DFT results

* Cd2 O4 Sn1 [No. 55]: r2SCAN+SOC (remark: The undoped crystal's own electrons and holes change the coefficient by 10 μV/K or more up to 10¹⁸ per cm³ at 900 K, and the second set's often at heavier doping and lower temperature too. Those values hang on the gap, and on giving electrons and holes the same relaxation time. r2SCAN usually makes a gap too narrow. HSE06 gives these bands a gap of 2.05 eV) Seebeck coefficient Sa of the undoped material at 900 K -459 μV/K, thermoelectric power of the undoped crystal parallel to the b axis at 900 K -588 μV/K, c-axis Seebeck coefficient αc (undoped, T = 900 K) -535 μV/K
* C8H20N22O6 [No. 2]: r2SCAN+rVV10 formation energy relative to the convex hull 346 meV/atom, E_coh 4.24 eV atom⁻¹, ρ_calc 1.78 g/cc
* Ge1 Mn3 S7 [No. 1]: r2SCAN+rVV10 electric field gradient (EFG) Vzz at germanium nuclei 2.02 ×10²¹ V/m², electric field gradient asymmetry η at the germanium nucleus 0.98, magnitude of the Ge quadrupole coupling constant 9.56 MHz, highest zero-field quadrupole resonance frequency of the Ge nuclei 1.46 MHz
* Ca3 Cu1 Si3 [No. 12]: r2SCAN Im ε_inter at ħω = 3 eV 14, Im ε_inter at ħω = 5 eV 7.5